Ni2GeO4 (space group Fd-3m, #227), gap: HSE06, wavelength: 205, period: 100, width: 30, height: 150
functional: r2SCAN+U with the gap of HSE06, with independent particles
Re(ñ) of the film at 205 nm: 2.28
film extinction coefficient at 205 nm: 0.87